{"compound": "tetragonal AlInP2(100) [zincblende (110)]/cubic SrTiO3(100) heterointerface, fit 4", "method": "r2SCAN+rVV10 with HSE06 band edges", "valence band offset E_v(film) − E_v(substrate) [eV]": 2.40, "conduction band offset E_c(film) − E_c(substrate) [eV]": 1.25}
{"compound": "P63mc GaN(11-20) on P-4m2 AlGaAs2(112) [zincblende (110)]", "method": "r2SCAN+rVV10 with HSE06 band edges", "valence band offset E_v(film) − E_v(substrate) [eV]": -1.32, "conduction band offset E_c(film) − E_c(substrate) [eV]": 0.129}
{"compound": "cubic AlSb(110)/chalcopyrite CuAlTe2(110) heterointerface", "method": "r2SCAN+rVV10 with HSE06 band edges", "valence band offset E_v(film) − E_v(substrate) [eV]": 0.37, "conduction band offset E_c(film) − E_c(substrate) [eV]": -0.18}
{"compound": "tetragonal CdZnTe2(112) [zincblende (110)]/cubic CdSe(110) heterointerface, fit 2", "method": "hybrid DFT (HSE06)", "remark": "not checked against measurements", "valence band offset E_v(film) − E_v(substrate) [eV]": 0.92, "conduction band offset E_c(film) − E_c(substrate) [eV]": 1.07}
{"compound": "α-SrBr2(001)/SiO2(001) [P4_12_12] heterointerface", "method": "r2SCAN+rVV10 with HSE06 band edges", "valence band offset E_v(film) − E_v(substrate) [eV]": 1.88, "conduction band offset E_c(film) − E_c(substrate) [eV]": -0.166}
{"compound": "I-42d AgGaTe2(110) on I41/amd HfSiO4(110)", "method": "r2SCAN+rVV10 with HSE06 band edges", "valence band offset E_v(film) − E_v(substrate) [eV]": 4.30, "conduction band offset E_c(film) − E_c(substrate) [eV]": -1.93}
{"compound": "tetragonal BaSrTi2O6(100) [perovskite (110)]/perovskite YScO3(100) heterointerface", "method": "r2SCAN+rVV10 with HSE06 band edges", "valence band offset E_v(film) − E_v(substrate) [eV]": 0.23, "conduction band offset E_c(film) − E_c(substrate) [eV]": -2.77}
{"compound": "tetragonal AlInAs2(112) [zincblende (110)]/tetragonal CaO2(001) heterointerface", "method": "r2SCAN+rVV10 with HSE06 band edges", "valence band offset E_v(film) − E_v(substrate) [eV]": 1.76, "conduction band offset E_c(film) − E_c(substrate) [eV]": -1.95}
{"compound": "orthorhombic KO(110)/α-ThSiO4(100) heterointerface", "method": "r2SCAN+rVV10 with HSE06 band edges", "valence band offset E_v(film) − E_v(substrate) [eV]": 1.46, "conduction band offset E_c(film) − E_c(substrate) [eV]": -1.11}
{"compound": "tetragonal Zn3P2(100)/cubic GaN(110) heterointerface", "method": "r2SCAN+rVV10 with HSE06 band edges", "valence band offset E_v(film) − E_v(substrate) [eV]": 1.95, "conduction band offset E_c(film) − E_c(substrate) [eV]": 0.12}
{"compound": "F-43m InP(100) on F-43m CuI(100), fit 2", "method": "r2SCAN+rVV10", "remark": "not checked against measurements", "valence band offset E_v(film) − E_v(substrate) [eV]": -1.21, "conduction band offset E_c(film) − E_c(substrate) [eV]": -1.69}
{"compound": "tetragonal Si3Ge(210) [diamond structure (310)]/grossite CaAl4O7(100) heterointerface", "method": "r2SCAN+rVV10 with HSE06 band edges", "valence band offset E_v(film) − E_v(substrate) [eV]": 3.46, "conduction band offset E_c(film) − E_c(substrate) [eV]": -1.59}
{"compound": "P63/mmc LiNbO2(0001) on Pnnm RuSb2(010)", "method": "r2SCAN+rVV10 with HSE06 band edges", "valence band offset E_v(film) − E_v(substrate) [eV]": 0.489, "conduction band offset E_c(film) − E_c(substrate) [eV]": 2.33}